{"compound": "NiAg2Al3", "space_group": "P3m1", "method": "r2SCAN", "cell volume V (Z = 1) [Å³]": 91.18, "volume per atom [Å³]": 15.20}
{"compound": "MnFeF5", "space_group": "C2", "method": "r²SCAN+U", "conventional cell volume [Å³]": 351.1, "number of formula units Z": 4, "volume per atom [Å³]": 12.54}
{"compound": "SrAu4Sn", "space_group": "F-43m", "method": "PBEsol", "volume of the conventional unit cell [Å³]": 499.5, "number of atoms in the cell": 24}
{"compound": "SrCrReO6", "space_group": "P312", "method": "r2SCAN", "volume of the unit cell [Å³]": 121.1, "number of atoms in the cell": 9}
{"compound": "InGaNSb", "space_group": "P3m1", "method": "PET-OMat-S (machine-learned potential)", "unit cell volume (4 atoms) [Å³]": 89.62}
{"compound": "Zr3NbAl2C2", "space_group": "P3m1", "method": "r2SCAN", "unit cell volume [Å³]": 132.6, "number of formula units Z": 1}
{"compound": "CrGeON", "space_group": "P4/nmm", "method": "r²SCAN+rVV10", "conventional cell volume (Z = 2) [Å³]": 104.2}
{"compound": "Hf2N2ClBr", "space_group": "Pmm2", "method": "optB88-vdW", "volume of the conventional unit cell [Å³]": 119.6, "number of atoms in the cell": 6, "volume per atom [Å³]": 19.93}